First-principles data

Zr2GeSiO8 [I-4] was studied in PET-OMat-S (machine-learned potential), where its unit cell volume equals 250.1 Å³, its number of formula units Z equals 2 and its volume per atom equals 10.42 Å³. monoclinic MoRh2 [P21/m] was studied in r²SCAN, where its unit cell volume equals 85.04 Å³ and its number of atoms in the cell equals 6.